formula & space group & functional & result \\
\hline
La$_6$C$_2$SnSb & Fm$\bar{3}$m & mBEEF & cell volume 1105 Å³; number of atoms in the cell 40; volume per atom 27.61 Å³ \\
SnLa$_3$N$_2$ & I4/mmm & PET-OMat-S (machine-learned potential) & unit cell volume 295.7 Å³; number of formula units Z 2 \\
SnPtO$_4$ & P2$_1$2$_1$2 & r2SCAN & cell volume 137.6 Å³; number of atoms in the cell 12 \\
SnCdAg$_2$Se$_2$S$_2$ & P2/m & r2SCAN+rVV10 & unit cell volume 166.6 Å³; number of atoms in the cell 8 \\
Zn$_2$SiGePAs$_3$ & P1 & r2SCAN+D3(BJ)-ATM & cell volume V 168.4 Å³; number of atoms in the cell 8 \\
CdBe$_4$Se$_5$ & P3m1 & PBEsol & volume of the unit cell (Z = 2) 377.7 Å³ \\
Sr$_2$CN$_2$F$_2$ & P$\bar{3}$m1 & r2SCAN+rVV10 & volume of the conventional unit cell 116.1 Å³; number of atoms in the cell 7; volume per atom 16.59 Å³ \\
antimony telluride & C2/m & r2SCAN+D3(BJ) & cell volume (10 atoms) 327.8 Å³ \\
Ga$_3$Ru$_2$Ni & P4/mmm & r2SCAN & unit-cell volume (Z = 1) 78.12 Å³; volume per atom 13.02 Å³ \\
CaN2 & I4/mmm & r2SCAN+rVV10 & unit-cell volume 75.44 Å³; number of formula units Z 2; volume per atom 12.57 Å³ \\
beta-BiPd & - & r2SCAN & unit-cell volume 686.4 Å³; number of formula units Z 16; volume per atom 21.45 Å³ \\
SrNa$_2$O$_2$ & P$\bar{3}$m1 & PBEsol+D3 & unit cell volume (5 atoms) 73.02 Å³ \\